| compound | space group | functional | result |
|---|---|---|---|
| La2ScRh3Sb4 | P-4m2 | r²SCAN | interband contribution to ε_2 at 3 eV 12; interband contribution to ε_2 at 5 eV 8.1 |
| tetragonal CaPd4Ge2 | P42/mnm | r²SCAN | interband contribution to ε_2 at 0.5 eV 62; interband contribution to ε_2 at 0.75 eV 43; interband contribution to ε_2 at 1 eV 38; interband contribution to ε_2 at 1.25 eV 30; interband contribution to ε_2 at 1.5 eV 28; interband contribution to ε_2 at 2 eV 15 |
| orthorhombic Y2PtIn3 | Pmm2 | r²SCAN | interband contribution to ε_2 at 0.5 eV 48; interband contribution to ε_2 at 0.75 eV 31; interband contribution to ε_2 at 1 eV 23; interband contribution to ε_2 at 1.25 eV 22; interband contribution to ε_2 at 1.5 eV 25; interband contribution to ε_2 at 2 eV 21 |
| rhombohedral Hf2Zr3P2Te4 | R-3m | r2SCAN+rVV10 | interband contribution to ε_2 at 3 eV 13; interband contribution to ε_2 at 5 eV 8.7 |
| tetragonal BaNiCuP2 | I-4m2 | r²SCAN | interband contribution to ε_2 at 3 eV 5.6; interband contribution to ε_2 at 5 eV 8.7 |
| SrGaSn2 | C2/c | r²SCAN | interband contribution to ε_2 at 0.5 eV 48; interband contribution to ε_2 at 0.75 eV 32; interband contribution to ε_2 at 1 eV 31; interband contribution to ε_2 at 1.25 eV 32; interband contribution to ε_2 at 1.5 eV 34; interband contribution to ε_2 at 2 eV 27 |
| TiMnGe | P-62m | r²SCAN | interband contribution to ε_2 at 3 eV 14; interband contribution to ε_2 at 5 eV 9.3 |
| LaRhAs2 | Cmcm | r²SCAN | interband contribution to ε_2 at 3 eV 12; interband contribution to ε_2 at 5 eV 9.1 |
| monoclinic NiInGa4 | P21/m | r²SCAN | interband contribution to ε_2 at 3 eV 18; interband contribution to ε_2 at 5 eV 4.5 |
| orthorhombic Y2Mg3In4 | Cmce | r²SCAN | interband contribution to ε_2 at 3 eV 14; interband contribution to ε_2 at 5 eV 5.4 |
| hexagonal CaSn5 | P6/mmm | r²SCAN | interband contribution to ε_2 at 0.5 eV 106; interband contribution to ε_2 at 0.75 eV 72; interband contribution to ε_2 at 1 eV 62; interband contribution to ε_2 at 1.25 eV 64; interband contribution to ε_2 at 1.5 eV 50; interband contribution to ε_2 at 2 eV 24 |
| orthorhombic La4CoSnBi | Cmcm | r²SCAN | interband contribution to ε_2 at 3 eV 12; interband contribution to ε_2 at 5 eV 9.0 |
| Zr4Ti3 | P63/m | r²SCAN | interband contribution to ε_2 at 3 eV 15; interband contribution to ε_2 at 5 eV 7.6 |
| Mg8Pt | I4/mmm | r²SCAN | interband contribution to ε_2 at 3 eV 5.1; interband contribution to ε_2 at 5 eV 1.7 |
| monoclinic Au3ZnGa | P21/m | r²SCAN | interband contribution to ε_2 at 3 eV 7.1; interband contribution to ε_2 at 5 eV 4.5 |
| YSc2In | P4/mmm | r²SCAN | interband contribution to ε_2 at 3 eV 8.7; interband contribution to ε_2 at 5 eV 7.9 |
| monoclinic Ag2Ga3Al3 | C2/m | r²SCAN | interband contribution to ε_2 at 3 eV 10; interband contribution to ε_2 at 5 eV 2.4 |
| Hf3Ni7Si4 | C2/m | r²SCAN | interband contribution to ε_2 at 3 eV 14; interband contribution to ε_2 at 5 eV 9.5 |
| cubic CaLaZn2 | Fm-3m | r²SCAN | interband contribution to ε_2 at 3 eV 4.4; interband contribution to ε_2 at 5 eV 4.3 |
| rhombohedral Sr2CaNi7B2 | R-3m | r²SCAN | interband contribution to ε_2 at 3 eV 10; interband contribution to ε_2 at 5 eV 6.4 |
| tetragonal SrPd2Bi2 | P4/nmm | r2SCAN+rVV10 | interband contribution to ε_2 at 3 eV 8.7; interband contribution to ε_2 at 5 eV 7.4 |
| cubic Rb2HgPtBr6 | Fm-3m | r2SCAN+rVV10 | interband contribution to ε_2 at 0.5 eV 41; interband contribution to ε_2 at 0.75 eV 24; interband contribution to ε_2 at 1 eV 18; interband contribution to ε_2 at 1.25 eV 16; interband contribution to ε_2 at 1.5 eV 10; interband contribution to ε_2 at 2 eV 1.9 |
| orthorhombic Sc2Ni2In | Cmmm | r²SCAN | interband contribution to ε_2 at 0.5 eV 56; interband contribution to ε_2 at 0.75 eV 38; interband contribution to ε_2 at 1 eV 29; interband contribution to ε_2 at 1.25 eV 24; interband contribution to ε_2 at 1.5 eV 23; interband contribution to ε_2 at 2 eV 14 |
| Ti5NbRu4 | P4/mmm | r²SCAN | interband contribution to ε_2 at 0.5 eV 55; interband contribution to ε_2 at 0.75 eV 39; interband contribution to ε_2 at 1 eV 27; interband contribution to ε_2 at 1.25 eV 26; interband contribution to ε_2 at 1.5 eV 25; interband contribution to ε_2 at 2 eV 36 |